Q: What does r2SCAN+rVV10 with HSE06 band edges give for the Vac_S defect in BiInS₃ (P2₁/m, monoclinic) (at (0.75, 0.25, 0.48), Wyckoff 2e, for the growth condition that minimizes the defect's E_f) (remark: further charges may be stable)?
A: The defect formation energy at mid-gap is 0.87 eV.

Q: What does r²SCAN give for Mg₂BeO₃ (Cc, monoclinic) (remark: without LO-TO splitting)?
A: The highest phonon wavenumber at q = 0 (without LO–TO splitting) is 703 cm-1.

Task: estimate the r2SCAN with HSE06 band edges result for Si on N's site in CaCN2 (R-3m) (remark: further charges may be stable).
Answer: zero-phonon line for electron capture in charge state 0 1.88 eV, reorganisation energy λ for electron capture by a centre of charge 0 0.64 eV, average phonon energy ⟨ħω⟩ for electron trapping at a defect of charge 0 88 meV, lower limit of the Huang-Rhys parameter for electron capture at q = 0 7.3, classical barrier for nonradiative electron capture in the 0 charge state 0.60 eV and emission peak energy for radiative electron capture in charge state 0 1.24 eV

Q: What does r²SCAN give for RuAuNi₄Si₆ (Pmm2, orthorhombic)?
A: The enthalpy of formation is -0.29 eV atom⁻¹.

Q: What does r2SCAN+rVV10 give for Ba(SeH)I (C2/m)?
A: The cell volume per atom is 34.6 Å³ per atom.

Q: What does r2SCAN with HSE06 band edges give for the Sn_In defect in AgBi₂InS₅ (Cmc2₁, orthorhombic)?
A: The (+/-) charge transition level above the VBM is 1.08 eV and the (+/-) charge transition level below the CBM is 0.78 eV.

Q: What does r2SCAN+rVV10 with HSE06 band edges give for P4/mbm Mo3B2(100) on Fdd2 Ba3P4(110) (remark: this method failed a lab check: a barrier's change between two metals on one substrate)?
A: The φBn is 0.87 eV and the φBp is 0.20 eV.

Task: estimate the r2SCAN+rVV10 and r2SCAN result for SrGe₃Se₄ (Pm, monoclinic) (remark: signs depend on the cell's orientation).
Answer: e11 -0.15 C/m², e12 -0.14 C/m², e13 -0.53 C/m², e15 0.05 C/m², e24 0.01 C/m² and e26 -0.14 C/m²

Task: estimate the r²SCAN result for Zr2TcFe3 (P63/mmc).
Answer: bulk modulus 159 GPa

Task: estimate the r²SCAN result for Sr₃CaCu₂O₆ (Cm, monoclinic).
Answer: bulk modulus 111 GPa

Task: estimate the r2SCANh result for Ca₂AuBi (Fm3̄m, cubic) (-0.75% biaxial strain parallel to (001)).
Answer: strain energy per atom 1.094 meV atom⁻¹ and mean biaxial stress (tension positive) -0.866 GPa

Q: What does PET-MAD-S 1.6 (machine-learned potential) give for LaPdAuSn₂ (P4/nmm, tetragonal) (under uniaxial strain of -0.75% in the [110] direction)?
A: The cell volume per atom is 23.3 Å³ per atom.

Q: What does r²SCAN give for Ca₂MgPt₄Sn₃ (P4̄m2, tetragonal)?
A: The absorption cross section per unit volume of a small sphere in water from 400 to 700 nm is 29 μm²/μm³ and the absorption cross section per unit volume of a small sphere in water from 700 to 1350 nm is 5.7 μm²/μm³.

Q: What does r²SCAN give for ScMg₂Ga₃ (P4/mmm, tetragonal)?
A: The spectral width of the hyperbolic regime is 0.00 eV and the avg. Im ε_inter for λ from 800 to 2500 nm is 56.

Q: What does WC give for NbCu₃Al₈ (C222, orthorhombic) (at p = 12 GPa)?
A: The electronic density of states near the Fermi level (within about 0.4 eV) is 0.330 states/eV per atom.

Task: estimate the r²SCAN result for Gd(SO₄)(OH) (P2₁/c, monoclinic) (T = 300 K).
Answer: phonon frequency at which cumulative κ_lat reaches 50% of the total 52 cm-1 and phonon frequency at which cumulative κ_lat reaches 90% of the total 160 cm-1

Task: estimate the r²SCAN result for Y₄CuTe (Pnma, orthorhombic).
Answer: total magnetic moment per atom 0.29 Bohr magnetons per atom

Task: estimate the r2SCAN+U result for BaLaMnSnO₆ (Cm, monoclinic).
Answer: Curie temperature TC 38 K, magnetic transition temperature (MFA) 53 K, Curie–Weiss temperature 53 K, magnon bandwidth 14 meV, magnon stiffness 31 meV Å² and exchange stiffness constant Aex 0.37 pJ/m

Q: What does r2SCAN+rVV10 give for C₈H₁₈N₄O₆ (P2₁/c, monoclinic) (at p = 2 GPa) (remark: doubtful: the result may have an error that comes from the set-up or the analysis)?
A: The electron band mass is 5.46 m_0.

Task: estimate the HSE06 result for TaBO₄ (I4₁/a, tetragonal).
Answer: enthalpy of formation -2.58 eV atom⁻¹

Q: What does r²SCAN give for Mg₂Hg₃S₅ (I4̄m2, tetragonal)?
A: The theoretical electronic band gap is 1.05 eV.

Q: What does PBE0 give for cubic perovskite TlMnCl₃?
A: The μ_spin(Mn) is 4.47 μ_B.
When TlMnCl3 (phase not stated) is measured, the ordered moment is 4.7 μB (for Mn, 77 K).

Task: estimate the r2SCAN+rVV10 result for Li(100) [Im3̄m]/Ir(100) [Fm3̄m], coincidence cell 4.
Answer: work of separation 3.89 J/m^2, minimum distance across the interface d_min 2.59 Å and work function difference (Li minus Ir) -2.67 eV

Q: What does r²SCAN give for La₂O(CN₂)₂ (C2/c, monoclinic)?
A: The electron effective mass me* at 16° from the (001) normal is 1.1 m_0, the me* at 16° from a is 1.6 m_0 and the electron mass parallel to the b-axis is 3.6 m_0.

Task: estimate the r²SCAN result for Hf₅Ti₃C₂N₄ (P1, triclinic).
Answer: electronic density of states near the Fermi level (within about 0.4 eV) 0.312 states/eV per atom

Task: estimate the r²SCAN result for FeNiB₂ (P2₁/m, monoclinic).
Answer: theoretical electronic band gap 0.00 eV

Task: estimate the r²SCAN result for Ta₅NbC₆ (C2/m, monoclinic).
Answer: interband ε2 at 0.5 eV 46, interband ε2 at 0.75 eV 19, interband ε2 at 1 eV 13, interband ε2 at 1.25 eV 12, interband ε2 at 1.5 eV 9.7 and interband ε2 at 2 eV 8.4

Task: estimate the r²SCAN result for half-Heusler NiZnSb.
Answer: average Bader charge of Ni -0.41 e, average Bader charge of Zn 0.41 e and average Bader charge of Sb 0.01 e

Q: What does r²SCAN give for Ca₂HfZrP₄ (P2/m, monoclinic)?
A: The per-atom electron population of the occupied Hf(5d) states is 2.8, the per-atom electron population of the occupied Zr(4d) states is 2.8, the per-atom electron population of the occupied P(3p) states is 4.3 and the centre of gravity of the occupied P 3p states with respect to the Fermi energy is -2.48 eV.

Q: What does a dielectric-dependent hybrid + spin-orbit coupling give for the junction between Ba₀.₅Pb₀.₅Zr₀.₂₅Hf₀.₇₅O₃ and SrZrO₃, pseudomorphic on SrZrO₃(001)?
A: The valence-band offset (Ba₀.₅Pb₀.₅Zr₀.₂₅Hf₀.₇₅O₃ minus SrZrO₃) is 0.851 eV, the theoretical energy gap of Ba₀.₅Pb₀.₅Zr₀.₂₅Hf₀.₇₅O₃ is 4.27 eV and the theoretical energy gap of SrZrO₃ is 5.93 eV.

Q: What does r2SCAN+rVV10 give for BaTe₂F₁₀ (C2/c, monoclinic)?
A: The root-mean-square displacement of Ba along one axis at 0 K is 0.040 Å, the root-mean-square displacement of Te along one axis at 0 K is 0.038 Å and the root-mean-square displacement of F along one axis at 0 K is 0.070 Å.

Task: estimate the r2SCAN+rVV10 with HSE06 band edges result for MgAl₂C₂(0001) [P3̄m1]/LaBO₃(011) [Pnma].
Answer: valence-band offset (MgAl₂C₂ minus LaBO₃) 5.17 eV and conduction-band offset (MgAl₂C₂ minus LaBO₃) 0.966 eV